First-principles data

compound, symmetry, system, functional, result
InSe monolayer/Td-MoTe2, -, -, r²SCAN+rVV10, unrelaxed W_sep 0.226 J m-2; interfacial spacing 3.46 Å; contact work function 4.82 eV; E_vac(with sheet) − E_vac(without sheet) 0.0405 eV
Hf2Zr7, P-62m, -, r²SCAN, reflectivity for light of wavelength 450 nm 61 %; reflectivity for light of wavelength 550 nm 60 %; reflectivity for light of wavelength 633 nm 59 %; reflectivity for light of wavelength 650 nm 59 %
MoN2, P6_3/mmc, Si_{N}, r²SCAN with HSE06 band edges, E(0/-) - E_VBM 0.03 eV; E_CBM - E(0/-) 1.55 eV
Mn5Pd6Ga, Immm, -, r²SCAN, average Mn Bader charge 0.80 e; average Pd Bader charge -0.73 e; average Ga Bader charge 0.42 e